Simulation summary

glassy (In2O3)0.709(SnO2)0.291
functional: r2SCAN+rVV10
remark: a learned potential made the glass
harmonic heat capacity (100 K): 0.163 J/(g K)
harmonic heat capacity (150 K): 0.236 J/(g K)
harmonic heat capacity (200 K): 0.292 J/(g K)
harmonic heat capacity (250 K): 0.333 J/(g K)
harmonic heat capacity (300 K): 0.361 J/(g K)
harmonic heat capacity (400 K): 0.397 J/(g K)

glassy Sb50S50 (at.%)
functional: r2SCAN+rVV10
remark: a learned potential made the glass
harmonic heat capacity (500 K): 0.317 J/(g K)
harmonic heat capacity (600 K): 0.319 J/(g K)

glassy Ge18Si12Te70
functional: r2SCAN+rVV10
remark: a learned potential made the glass
harmonic heat capacity (500 K): 0.232 J/(g K)
harmonic heat capacity (600 K): 0.233 J/(g K)

glassy Ge21Sb29S50
functional: r2SCAN+rVV10
remark: a learned potential made the glass
harmonic heat capacity (500 K): 0.363 J/(g K)
harmonic heat capacity (600 K): 0.367 J/(g K)

glassy Al0.56Si0.26Hf0.18O0.688N0.688
functional: r2SCAN+rVV10
remark: a learned potential made the glass
harmonic heat capacity (100 K): 0.156 J/(g K)
harmonic heat capacity (150 K): 0.264 J/(g K)
harmonic heat capacity (200 K): 0.359 J/(g K)
harmonic heat capacity (250 K): 0.439 J/(g K)
harmonic heat capacity (300 K): 0.503 J/(g K)
harmonic heat capacity (400 K): 0.593 J/(g K)

amorphous Hf76Zr17Y7 oxynitride with 47% N
functional: r2SCAN+rVV10
remark: a learned potential made the glass
harmonic heat capacity (500 K): 0.318 J/(g K)
harmonic heat capacity (600 K): 0.329 J/(g K)

glassy (ZrO2)0.79(SiO2)0.21
functional: r2SCAN+rVV10
remark: a learned potential made the glass
harmonic heat capacity (500 K): 0.593 J/(g K)
harmonic heat capacity (600 K): 0.616 J/(g K)

glassy Ge41As20Te39
functional: r2SCAN+rVV10
remark: a learned potential made the glass
harmonic heat capacity (500 K): 0.260 J/(g K)
harmonic heat capacity (600 K): 0.261 J/(g K)